Simulation summary

Q: What does PBEsol with spin–orbit coupling give for tetragonal Ga2Au2Sr (space group P4/nmm)?
A: The T_c assuming an effective Coulomb repulsion μ* of 0.10 is 2.0 K and the T_c assuming an effective Coulomb repulsion μ* of 0.16 is 1.0 K.